Computed values

MoP2 (C2/m) by PBEsol+DMFT => electronic heat capacity coefficient γ 1.776 mJ/(mol K²)
MgMnHfSe4 (Imma, No. 74) by r2SCAN meta-GGA => vibrational entropy (50 K) 37.8 J/(mol K), vibrational entropy (100 K) 102.2 J/(mol K), vibrational entropy (200 K) 200.2 J/(mol K), vibrational entropy (298 K) 265.3 J/(mol K), vibrational entropy (600 K) 383.6 J/(mol K), vibrational entropy (1000 K) 472.5 J/(mol K)